First-principles data

With PBEsol, we obtain for CsAgZnSe2 in I-4m2 (remark: doubtful: it relaxed to a cell whose proportions differ from the given one's by over 8%) a cell volume of 258.7 Å³ and a number of formula units Z of 2.
With optB88-vdW, we obtain for Cu2ZnPbS4 in I-42m a cell volume (16 atoms) of 347.6 Å³.
Calculations on half-Heusler TiPtSn in F-43m with revPBE+D3 yield a cell volume (12 atoms) of 230.6 Å³ and a volume per atom of 19.22 Å³.
Calculations on CaBaZr2O6 in P4mm with LDA yield a cell volume (10 atoms) of 139.8 Å³.